First-principles data

CsCl-type ScRu, (110) slab, top layer ScRu, then ScRu; r²SCAN; work function Φ: 4.14 eV
calcium platinum oxide CaPt3O6 (space group Cmmm); DD-r2SCANH with spin-orbit coupling; DD-r2SCANH minimum direct gap minus fundamental gap: 0.00 eV
barium zinc nitride Ba2ZnN2 (space group I4/mmm); HSE06 with spin–orbit coupling; intrinsic thermopower at 600 K: -272 uV/K; intrinsic thermopower at 900 K: -208 uV/K
CsTmS2 (space group R-3m), Cs on Tm's site; r2SCAN+rVV10 with HSE06 band edges (remark: further charges may be stable); 300 K emission peak width (FWHM) for capture of a CBM electron by the -1 charge state: 0.40 eV